Calculated properties

compound  symmetry  system  method  remark  formation energy for EF in the middle of the band gap [eV]
CsErZnSe3 (cesium erbium zinc selenide)  Cmcm  missing Cs atom, at the defect's most favorable μ limit  r2SCAN+rVV10 with HSE06 band edges  further charges may be stable  0.05
BaBi2O4  C2/m  K on Ba's site, in the growth that favours it most  r2SCAN+rVV10 with HSE06 band edges  further charges may be stable  0.42
Ba3As2P4O16  C2/c  interstitial O, in the growth that favours it most  r2SCAN with HSE06 band edges  further charges may be stable  0.99
BeCN2  I-42d  Mg on Be's site, in equilibrium with the phases into which the crystal would decompose  r2SCAN with HSE06 band edges  further charges may be stable  0.67
zinc-blende silicon carbide  -  Li at an interstitial site, at the defect's most favorable μ limit  r2SCAN with HSE06 band edges  -  0.92
rock-salt PbTe  Fm-3m  interstitial H, in the growth that favours it most  r2SCAN+rVV10 with HSE06 band edges  -  1.80
cesium hexafluorozirconate  P-3m1  substitutional Sc impurity at the Zr site, at the defect's most favorable μ limit  r2SCAN with HSE06 band edges  further charges may be stable  -0.70
Ti2Ru3As2 (titanium ruthenium arsenide)  R3m  substitutional S impurity at the As site, 3a site (0, 0, 0.74), most favorable growth conditions for the defect  r2SCAN with HSE06 band edges  -  2.12
Mg2HgSe3 (magnesium mercury selenide)  Cc  substitutional Li impurity at the Mg site, 4a site (0.0, 0.25, 0.5), most favorable growth conditions for the defect  r2SCAN+rVV10 with HSE06 band edges  -  0.37
Al2Mo3O12  Pbcn  Mg on Al's site, in the growth that favours it most  r2SCAN with HSE06 band edges  -  0.59
ThNI  P4/nmm  I vacancy, in the growth that favours it most  r2SCAN+rVV10 with HSE06 band edges  further charges may be stable  0.15
zincblende magnesium sulphide  -  substitutional Li impurity at the Mg site, at the defect's most favorable μ limit  r2SCAN with HSE06 band edges  -  0.36